{"formula": "beta-tin nitride", "xc": "GGA-PBE", "conventional cell volume (Z = 2) [Å³]": 238.5}
{"formula": "W2RuAg", "sg": "Cmmm", "xc": "HISS", "conventional cell volume (8 atoms) [Å³]": 120.4}
{"formula": "Ti3Ga5", "sg": "Pmmm", "xc": "HSE", "conventional cell volume (Z = 1) [Å³]": 124.1}
{"formula": "Ba3Cu2P4", "sg": "C2/m", "xc": "r²SCAN", "conventional cell volume (Z = 2) [Å³]": 415.3}
{"formula": "BaMg4Pt", "sg": "Cmcm", "xc": "r2SCAN+rVV10", "conventional cell volume [Å³]": 621.1, "number of formula units Z": 4}
{"formula": "NiAs-type AlAs", "sg": "P63/mmc", "xc": "WC", "conventional cell volume [Å³]": 72.59, "number of atoms in the cell": 4}
{"formula": "Rb4HgP2", "sg": "R-3m", "xc": "GGA-PBEsol", "conventional cell volume (hexagonal axes, Z = 3) [Å³]": 815.0}
{"formula": "BeCN2", "sg": "Cmc21", "xc": "HSE", "conventional cell volume (16 atoms) [Å³]": 120.2, "volume per atom [Å³]": 7.510}
{"formula": "Sc2Ir2B", "sg": "C2/m", "xc": "r²SCAN", "conventional cell volume [Å³]": 295.4, "number of formula units Z": 4}
{"formula": "Cm2O2(CN2)", "sg": "P-3m1", "xc": "r²SCAN", "conventional cell volume [Å³]": 106.9, "number of atoms in the cell": 7}
{"formula": "B2 TiRu", "xc": "GGA-PBEsol", "conventional cell volume [Å³]": 28.26, "number of atoms in the cell": 2}
{"formula": "AuAg2Sn4", "sg": "C2/m", "xc": "GGA-PBEsol", "conventional cell volume (14 atoms) [Å³]": 316.7, "volume per atom [Å³]": 22.62}
{"formula": "Ca3CoC4", "sg": "C2/m", "xc": "HSEsol", "conventional cell volume [Å³]": 238.3, "number of atoms in the cell": 16}
{"formula": "Zr2B", "sg": "R3m", "xc": "GGA-PBEsol", "conventional cell volume (hexagonal axes, Z = 6) [Å³]": 297.1}
{"formula": "LuCuGa", "sg": "P63/mmc", "xc": "HSE", "conventional cell volume [Å³]": 110.8, "number of formula units Z": 2, "volume per atom [Å³]": 18.47}
{"formula": "MoSTe", "sg": "R3m", "xc": "r2SCAN+rVV10", "conventional cell volume (hexagonal axes) [Å³]": 193.5, "number of formula units Z": 3, "volume per atom [Å³]": 21.50}
{"formula": "MoPt", "sg": "P-6m2", "xc": "SevenNet-l3i5 (machine-learned potential)", "conventional cell volume [Å³]": 31.17, "number of atoms in the cell": 2}
{"formula": "Bi2S2Se", "sg": "Immm", "xc": "r2SCAN0", "conventional cell volume (10 atoms) [Å³]": 296.0}
{"formula": "Nb4Rh", "sg": "R-3m", "xc": "GGA-PBEsol", "conventional cell volume (hexagonal axes, Z = 3) [Å³]": 249.6}
{"formula": "niccolite (nickel arsenide)", "xc": "SevenNet-0 (machine-learned potential)", "conventional cell volume (4 atoms) [Å³]": 57.77}
{"formula": "TiFe2ZnC2", "sg": "P63/mmc", "xc": "r²SCAN", "conventional cell volume (12 atoms) [Å³]": 125.5, "volume per atom [Å³]": 10.46}
{"formula": "InAlGa2O6", "sg": "Cm", "xc": "rMS-RPBEl", "conventional cell volume (20 atoms) [Å³]": 227.7}
{"formula": "Pd3SnH", "sg": "Pm-3m", "xc": "r²SCAN", "conventional cell volume (Z = 1) [Å³]": 66.90}
{"formula": "NiAs-type chromium monotelluride", "xc": "GGA-PBE", "conventional cell volume (4 atoms) [Å³]": 92.96, "volume per atom [Å³]": 23.24}
{"formula": "crednerite (CuMnO2)", "xc": "revTPSS", "conventional cell volume [Å³]": 90.88, "number of formula units Z": 2}
{"formula": "magnesium metaborate", "sg": "P21", "xc": "r²SCAN", "conventional cell volume (Z = 4) [Å³]": 223.4, "volume per atom [Å³]": 7.980}
{"formula": "NbIr4ZnB4", "sg": "P1", "xc": "r²SCAN", "conventional cell volume [Å³]": 114.8, "number of atoms in the cell": 10}
{"formula": "K2PbO3", "sg": "P63/mcm", "xc": "r²SCAN", "conventional cell volume [Å³]": 388.6, "number of atoms in the cell": 24, "volume per atom [Å³]": 16.19}
{"formula": "rocksalt silver chloride", "sg": "Fm-3m", "xc": "SCAN", "conventional cell volume (8 atoms) [Å³]": 169.0}
{"formula": "Na2TlSbO4", "sg": "I-42m", "xc": "GGA-PBEsol", "conventional cell volume (16 atoms) [Å³]": 267.0}
{"formula": "ZrPt2Se6", "sg": "C2/m", "xc": "r2SCAN+D3(BJ)", "conventional cell volume [Å³]": 420.0, "number of atoms in the cell": 18}
{"formula": "manganese selenide", "sg": "Fm-3m", "xc": "r²SCAN", "remark": "not the ground state", "conventional cell volume [Å³]": 163.8, "number of atoms in the cell": 8}